| Compound | Space group | Functional | Result |
|---|---|---|---|
| La3AgN3 | P4/mmm | DFT (r2SCAN) | unit cell volume 130.2 Å³; number of formula units Z 1 |
| MgRh2Ni | I-4m2 | r2SCAN+rVV10 | unit cell volume 106.0 Å³; number of atoms in the cell 8 |
| cubic lutetium pyrogermanate | - | DFT (PBE) | unit cell volume 966.2 Å³; number of atoms in the cell 88 |
| Ti3Mo2Pt | P4/mmm | PET-OMat-S (machine-learned potential) | unit cell volume (Z = 1) 94.69 Å³ |
| PdAuIn2 | Fm-3m | DFT (r2SCAN) | unit cell volume 298.6 Å³; number of atoms in the cell 16 |
| 1:2 ordered perovskite barium magnesium tantalate | - | DFT (PBE) | unit cell volume 210.2 Å³; number of atoms in the cell 15 |
| InGaN2 | C2/m | r2SCAN+D3(BJ) | unit cell volume 86.94 Å³; number of atoms in the cell 8 |
| La4Ge3 | I-43d | DFT (r2SCAN) | unit cell volume (Z = 4) 829.9 Å³ |
| Y2Pt4CuAs3 | P-4m2 | DFT (r2SCAN) | unit cell volume (10 atoms) 183.1 Å³ |
| In3B2P2As3 | R3m | r2SCAN+D3(BJ)-ATM+SOC | unit cell volume (hexagonal axes, 30 atoms) 635.1 Å³; volume per atom 21.17 Å³ |
| Zr2CN | P4/mmm | DFT (LDA) | unit cell volume 48.17 Å³; number of atoms in the cell 4; volume per atom 12.04 Å³ |
| Ca11Co8PdGe12O48 | C2 | r2SCAN+U | unit cell volume 1864 Å³; number of formula units Z 2 |